Computed values

Task: estimate the HSE06+SOC result for valence-band holes in CoGeS (space group P2$_{1}$/c, #14).
Answer: highest power factor normalised by the relaxation time at room temperature 13 ×10¹⁰ W/(m K² s), highest power factor normalised by the relaxation time at 600 K 39 ×10¹⁰ W/(m K² s) and highest power factor normalised by the relaxation time at 900 K 63 ×10¹⁰ W/(m K² s)

Task: estimate the r2SCAN+SOC result for negative charge carriers (e⁻) in Ta$_{3}$O$_{7}$F (space group Cmmm, #65).
Answer: highest power factor normalised by the relaxation time at room temperature 14 ×10¹⁰ W/(m K² s), highest power factor normalised by the relaxation time at 600 K 32 ×10¹⁰ W/(m K² s) and highest power factor normalised by the relaxation time at 900 K 52 ×10¹⁰ W/(m K² s)

Q: What does HSE06+SOC give for negative charge carriers (e⁻) in potassium fluoroboratoberyllate (space group R$\bar{3}$c, #167)?
A: The highest power factor normalised by the relaxation time at room temperature is 3.2 ×10¹⁰ W/(m K² s), the highest power factor normalised by the relaxation time at 600 K is 9.6 ×10¹⁰ W/(m K² s) and the highest power factor normalised by the relaxation time at 900 K is 18 ×10¹⁰ W/(m K² s).

Task: estimate the r2SCAN+SOC result for negative charge carriers (e⁻) in Ca$_{3}$GaN$_{3}$ (space group P6$_{3}$/m, #176).
Answer: highest power factor normalised by the relaxation time at room temperature 2.1 ×10¹⁰ W/(m K² s), highest power factor normalised by the relaxation time at 600 K 5.8 ×10¹⁰ W/(m K² s) and highest power factor normalised by the relaxation time at 900 K 10 ×10¹⁰ W/(m K² s)